{"formula": "α-magnesium orthogermanate", "case": "N_O defect, 4c site (0.41, 0.25, 0.29)", "xc": "r²SCAN with HSE06 band edges", "number of singly occupied orbitals in the +1 charge state": 2, "number of singly occupied orbitals in the 0 charge state": 1, "number of singly occupied orbitals in the -1 charge state": 0.00}
{"formula": "Ga2O3", "sg": "Pbcn", "case": "Ga vacancy", "xc": "r²SCAN with HSE06 band edges", "remark": "further charges may be stable", "number of singly occupied orbitals in the +1 charge state": 0.00, "number of singly occupied orbitals in the -2 charge state": 1, "number of singly occupied orbitals in the -3 charge state": 0.00}